First-principles data

Crystal & Symmetry & Functional & Result \\
\hline
Ge1 S4 Sn1 & #82 & r²SCAN & cell volume 316.6 Å³; number of formula units Z 2 \\
Eu4 Ge1 Pr1 Si2 & #140 & PBE+U & unit cell volume (32 atoms) 958.7 Å³ \\
Cu1 F2 S1 Sb1 & #63 & GGA-PBEsol & unit cell volume 334.4 Å³; number of atoms in the cell 20 \\
Bi1 Na1 O6 Sr3 & #167 & PBE+D4 & conventional cell volume (hexagonal axes, 66 atoms) 1026 Å³; volume per atom 15.55 Å³ \\
Cr1 K1 Mn1 Se3 & #11 & r²SCAN & unit cell volume 295.9 Å³; number of atoms in the cell 12 \\
Co4 Ga11 Zn1 & #10 & GGA-PBEsol & conventional cell volume 241.1 Å³; number of formula units Z 1; volume per atom 15.07 Å³ \\
Co3 Ni1 Pt4 & #1 & EAM (force field) & cell volume V 102.5 Å³; number of formula units Z 1 \\
Ag1 F5 Hg1 & #71 & GGA-PBEsol & unit cell volume (14 atoms) 229.2 Å³ \\
Ca1 Zn5 Zr4 & #123 & r²SCAN & unit-cell volume 192.8 Å³; number of formula units Z 1 \\
Al1 Ga3 Ge4 Se4 & #6 & rVV10 & cell volume V 304.7 Å³; number of atoms in the cell 12 \\
TiO2 (titanium dioxide) & #180 & revTPSS & volume of the unit cell (9 atoms) 181.8 Å³ \\
C1 Gd1 Rh3 & #221 & r²SCAN & cell volume 72.30 Å³; number of atoms in the cell 5; volume per atom 14.46 Å³ \\